Compound; Symmetry; Theory; C11 [GPa]; C12 [GPa]; C13 [GPa]; C22 [GPa]; C23 [GPa]; C33 [GPa]
Ti3MoIn2; Cmmm; r2SCAN meta-GGA; 230; 53.6; 104; 233; 107; 159
ZnLaCsTe3; Cmcm, No. 63; r2SCAN+rVV10; 46.7; 13.3; 8.3; 23.5; 9.8; 59.2
Y2ZnAl2; C2/m; r2SCAN meta-GGA; 139; 43.0; 31.9; 134; 47.1; 135
PtS2Cl2; C2/m, No. 12; r2SCAN+rVV10; 34.6; 9.1; 16.0; 139; 58.1; 117